Simulation summary

Ba2C12HF in P-6m2 by phonons alone in PBEsol, at 300 K -> electron MFP at 300 K 19.0 nm
Cu3BS4 in I-42m, No. 121 by phonons alone in PBEsol, at 300 K -> electron MFP at 300 K 7.7 nm